According to GGA-PBEsol, PbGeSSe (space group Pmc2₁, no. 26) has a unit-cell volume of 187.8 Å³ and a number of formula units Z of 2.
At the GGA-PBEsol level, MgLi₂SiS₄ (space group I4̄2m, no. 121) shows a unit-cell volume of 315.4 Å³ and a number of atoms in the cell of 16.
According to DFT-LDA, YV₂Ge₂ (space group I4/mmm, no. 139) has a unit-cell volume (10 atoms) of 165.4 Å³.
At the GGA-PBEsol level, V₆AgNi (space group Pm3̄, no. 200) shows a unit-cell volume (8 atoms) of 104.6 Å³.
At the GGA-PBEsol level, TaNbV₁₀ (space group C2/m, no. 12) shows a unit-cell volume of 330.4 Å³, a number of atoms in the cell of 24 and a volume per atom of 13.77 Å³.
At the r²SCAN level, Sm₂RuIr₃ (space group P6₃/mmc, no. 194) shows a unit-cell volume of 218.6 Å³, a number of atoms in the cell of 12 and a volume per atom of 18.22 Å³.
According to PET-OMAD-S (machine-learned potential), Al4NP2Sb (space group Pmm2) has a unit-cell volume (Z = 1) of 150.0 Å³.
At the optB88-vdW level, Ti₂TaAl₃ (space group Cmmm, no. 65) shows a unit-cell volume (Z = 2) of 196.0 Å³ and a volume per atom of 16.34 Å³.
According to r2SCAN+SOC, Rb₂SiGeH₆ (space group Pm, no. 6) has a unit-cell volume of 186.3 Å³ and a number of formula units Z of 1.
According to r2SCAN+rVV10, Rb₃Bi₂Br₉ (space group C2, no. 5) has a unit-cell volume of 1014 Å³ and a number of formula units Z of 2.
At the r²SCAN level, CaCdOS (space group Pmm2, no. 25) shows a unit-cell volume of 146.7 Å³ and a number of formula units Z of 2.
At the r2SCAN+rVV10 level, C15 SrPd₂ shows a unit-cell volume of 480.3 Å³, a number of formula units Z of 8 and a volume per atom of 20.01 Å³.